First-principles data

compound & symmetry & method & unit cell volume [Å³] & number of atoms in the cell \\
\hline
HfO2 & P42/nmc & PET-OMat-S (machine-learned potential) & 67.49 & 6 \\